Simulation summary

Nb6TaZn (I4/mmm, tetragonal) by PET-OMat-S (machine-learned potential) -> elastic constant C44 9.40 GPa, Poisson's ratio (Voigt–Reuss–Hill average) 0.446, polycrystalline longitudinal sound velocity 4.368 km s⁻¹, transverse sound velocity vt of the polycrystalline aggregate 1.367 km s⁻¹, ΘD (elastic) 177.1 K
BaSiF6 (R-3m, rhombohedral), chromium-on-silicon substitution by r2SCAN with HSE06 band edges -> double donor level (+2/+1) below Ec 9.95 eV, donor level (+1/0) above Ev 1.75 eV, donor level (+1/0) below Ec 8.41 eV, acceptor level (0/−1) above Ev 3.94 eV, acceptor level (0/−1) below Ec 6.23 eV
La3Ni2Pd2Si4 (Immm, orthorhombic) by r²SCAN -> Im ε_inter at ħω = 0.5 eV 75, Im ε_inter at ħω = 0.75 eV 36, Im ε_inter at ħω = 1 eV 28, Im ε_inter at ħω = 1.25 eV 21, Im ε_inter at ħω = 1.5 eV 16, Im ε_inter at ħω = 2 eV 10
Y2S3 (Pnma), interstitial Li, in the growth that favours it most by r2SCAN with HSE06 band edges -> defect formation energy with EF halfway between the VBM and CBM -0.54 eV
AgVAsO6 (C2/c, monoclinic), T/K = 300 by r²SCAN -> v_median of heat carriers along the axis of smallest κ 1.6 km s⁻¹, median lifetime of heat-carrying phonons along the direction of lowest thermal conductivity 13 ps
MgRuO4 (I41md) by r²SCAN -> ρ 4.91 g/cm^3, signed distance to the hull of all other phases (positive above) 76 meV/atom, E_coh 4.80 eV per atom
CsRb2PuCl8 (P2/m) by r2SCAN+rVV10 -> distance to the convex hull 112 meV/atom, E_coh 3.42 eV per atom, ρ 3.20 g/cm^3
LiZnP (F-43m, cubic) by MS2 -> heat of formation -0.54 eV per atom
AgInGeS4 (I-4, tetragonal), positive charge carriers (holes) by HSE06 + SOC -> thermoelectric power at room temperature and a carrier density of 1e+18 cm⁻³ 702 μV/K, thermoelectric power at room temperature and a carrier density of 1e+19 cm⁻³ 505 μV/K, thermoelectric power at room temperature and a carrier density of 1e+20 cm⁻³ 315 μV/K, thermoelectric power at room temperature and a carrier density of 1e+21 cm⁻³ 156 μV/K
CdC6O4Cl2·3H2O(010) slab (C2/c, monoclinic), outermost layer 2 H, subsurface a half layer of O4H4 and 2 Cl, from the bulk band edges by r2SCAN+rVV10 -> surface electron affinity 4.12 eV
BaTb2ZnO5 (Pnma, orthorhombic) by r²SCAN -> barium electric field gradient (Vzz) 11.6 ×10²¹ V/m², ηQ(Ba) 0.00, absolute value of eQV_zz/h at the barium nucleus 66.0 MHz, maximum barium nuclear quadrupole resonance (NQR) frequency 33.0 MHz, zinc electric field gradient (Vzz) 4.32 ×10²¹ V/m², ηQ(Zn) 0.12
pyrochlore Lu2Ru2O7 by r2SCAN+U -> shear modulus 104 GPa, elastic modulus 268 GPa
ordered GaTe0.5S0.5 (P6_3mc, hexagonal) by DD-RSH-CAM -> calculated energy gap 1.64 eV
Cu4Al3 (R3, rhombohedral) by PET-MAD-S 1.6 (machine-learned potential) (remark: without LO-TO splitting) -> maximum zone-center phonon frequency (no LO-TO splitting) 357 cm^-1
RhAg2Au8 (C2/m, monoclinic) by r²SCAN -> Rh 4d projected DOS at the Fermi level (states/eV per Rh atom) 1.30, Ag 4d projected DOS at the Fermi level (states/eV per Ag atom) 0.065, Au 5d projected DOS at the Fermi level (states/eV per Au atom) 0.089
MgIn4SnS8 (R3m, rhombohedral) by r²SCAN -> plasma frequency ωp 1.53 eV, vF,rms 2.96 ×10⁵ m/s, ρλ 85.2 ×10⁻¹⁶ Ω m², minimum plasma frequency 1.45 eV, maximum plasma energy ħω_p 1.67 eV, electrical resistivity times electron mean free path (ρ·λ) for transport along the best axis 74.0 ×10⁻¹⁶ Ω m²
SrSi7N10 (Pc), at 300 K by r²SCAN -> median MFP of heat-carrying phonons 5.1 nm, median vg (heat carriers) 2.3 km s⁻¹, median relaxation time τ of the heat carriers 2.4 ps
Ge3O4 (P4_2/mbc, tetragonal), fluorine-on-oxygen substitution, on the 8g position, fractional coordinates 0.33, 0.83, 0.25 by r2SCAN with HSE06 band edges -> zero-phonon line for hole capture in charge state -1 1.68 eV, classical barrier ΔEb for non-radiative hole capture in the -1 charge state 0.05 eV
Hf3Zr3NiSn2 (P-62m, hexagonal) by r²SCAN -> 5d orbital population per Hf atom (occupied states) 3.0, mean energy of the filled hafnium 5d states measured from the Fermi level -1.68 eV, 4d orbital population per Zr atom (occupied states) 3.1, mean energy of the filled zirconium 4d states measured from the Fermi level -1.47 eV, 3d orbital population per Ni atom (occupied states) 8.7, mean energy of the filled nickel 3d states measured from the Fermi level -2.68 eV
TiSnTaSe6 (P3m1, trigonal), aluminum-on-tin substitution, substitution level 1/4 by PET-OMat-S (machine-learned potential) (remark: doubtful: it includes the strain energy of another functional's geometry) -> substitution energy -1.17 eV
Cs2NaAlCl6 (Fm-3m, cubic) by r2SCAN+rVV10 -> 5p orbital population per Cs atom (occupied states) 6.0, occupied Cs 5p band centre relative to the VBM -5.78 eV, 3p orbital population per Al atom (occupied states) 1.5, 3p orbital population per Cl atom (occupied states) 5.6, occupied Cl 3p band centre relative to the VBM -1.34 eV
ZnB2O4 (C2/c, monoclinic) by r²SCAN -> heat of formation -2.29 eV per atom
AgGa6 (P4/mmm, tetragonal) by r²SCAN -> silver electric field gradient (Vzz) -0.02 ×10²¹ V/m²
cubic Cs2PbCl6(111) on trigonal SnS2(0001) by r2SCAN+rVV10 -> work of separation 0.240 J/m², minimum atom–atom distance between film and substrate 3.74 Å, interface dipole (ID) -0.101 eV
Ca2CoIrO6 (P2_1/c, monoclinic) by r2SCAN+U -> distance to the convex hull 7 meV/atom, ρ 6.18 g/cm^3, formation energy per atom including spin-orbit coupling -2.050 eV per atom
C9H8MnO8 (P-1, triclinic) by r2SCAN+rVV10 -> manganese electric field gradient (Vzz) -2.17 ×10²¹ V/m², ηQ(Mn) 0.56, absolute value of eQV_zz/h at the manganese nucleus 17.3 MHz, maximum manganese nuclear quadrupole resonance (NQR) frequency 4.93 MHz
Na2TlNpCl6 (R3, rhombohedral) by r2SCAN+rVV10 -> calculated smallest direct band-gap energy Eg,dir 1.93 eV, calculated Eg^SOC 1.86 eV
TiTaMo2 (F-43m, cubic) by r2SCAN+SOC -> N(E) within ~0.2 eV of EF 1.084 states/eV per atom, mean carrier speed at the Fermi energy 5.220 10⁵ m/s
cubic CsSrCl3 by r2SCAN+rVV10 -> distance to the convex hull 36 meV/atom, E_coh 4.01 eV per atom, ρ 3.05 g/cm^3
V4Co5As5 (I-4, tetragonal) by r²SCAN -> Fröhlich α (electrons) 0.256, conduction-band polaron binding energy 12 meV, electron polaron effective mass 1.1 m₀, mean LO phonon frequency ωLO 46 meV
Sr8PtCu2 (C2/m, monoclinic) by r2SCAN+rVV10 -> 5d orbital population per Pt atom (occupied states) 9.6, mean energy of the filled platinum 5d states measured from the Fermi level -3.23 eV, 3d orbital population per Cu atom (occupied states) 9.9, mean energy of the filled copper 3d states measured from the Fermi level -2.90 eV
ZnBeSe2 (Pmn2_1, orthorhombic) by r²SCAN -> hole mass along the a-axis 0.26 m₀, hole effective mass along the c axis 1.5 m₀, mh* (∥ b) 2.0 m₀